{"compound": "intermetallic PtAgCu2", "space_group": "No. 10", "method": "DFT-r2SCAN", "unit cell volume (Z = 1) [Å³]": 56.18, "volume per atom [Å³]": 14.04}
{"compound": "Ni2SiO4", "space_group": "No. 147", "method": "r2SCAN+U", "cell volume [Å³]": 282.5, "number of formula units Z": 4}
{"compound": "PtCdPb", "space_group": "F-43m", "method": "MACE-MPA-0 (machine-learned potential)", "cell volume (Z = 4) [Å³]": 291.8}
{"compound": "TaFe4Ag", "space_group": "F-43m", "method": "DFT-r2SCAN", "unit cell volume [Å³]": 322.6, "number of atoms in the cell": 24}
{"compound": "rhombohedral Sb", "space_group": "R-3m", "method": "MACE-MPA-0 (machine-learned potential)", "remark": "doubtful: it relaxed to a cell whose proportions differ from the given one's by over 8%", "unit cell volume (hexagonal axes) [Å³]": 194.2, "number of atoms in the cell": 6}
{"compound": "δ-MoN", "space_group": "No. 186", "method": "PBE+D3(BJ)", "unit cell volume (Z = 8) [Å³]": 158.3}
{"compound": "Hg5S3Se2", "space_group": "No. 160", "method": "Stillinger-Weber (force field)", "cell volume V (hexagonal axes) [Å³]": 788.0, "number of formula units Z": 3, "volume per atom [Å³]": 26.27}
{"compound": "Pt5Cu3", "space_group": "Cmmm", "method": "DFT-PBEsol", "unit-cell volume (Z = 2) [Å³]": 220.1}
{"compound": "K2MgCr2O8·2H2O", "space_group": "No. 2", "method": "DFT-r2SCAN", "unit cell volume (19 atoms) [Å³]": 232.4, "volume per atom [Å³]": 12.23}
{"compound": "Ir5Si4", "space_group": "P2/m", "method": "DFT-r2SCAN", "unit-cell volume (Z = 1) [Å³]": 135.4, "volume per atom [Å³]": 15.04}
{"compound": "rock-salt PbTe", "method": "vdW-DF-cx", "volume of the conventional unit cell [Å³]": 270.2, "number of atoms in the cell": 8}
{"compound": "rutile RuO2", "method": "MACE-MPA-0 (machine-learned potential)", "unit cell volume [Å³]": 65.84, "number of atoms in the cell": 6}
{"compound": "Ti2W3CN4", "space_group": "P3m1", "method": "DFT-r2SCAN", "unit cell volume (Z = 1) [Å³]": 100.2}
{"compound": "Rb2MgCl4", "space_group": "I4/mmm", "method": "r2SCAN+rVV10", "unit cell volume (Z = 2) [Å³]": 394.2}
{"compound": "copper nitride (Cu3N)", "space_group": "No. 221", "method": "DFT-PBEsol", "conventional cell volume (4 atoms) [Å³]": 53.35}
{"compound": "CsKH2S2", "space_group": "Pm", "method": "DFT-PBEsol", "unit cell volume [Å³]": 158.9, "number of formula units Z": 1}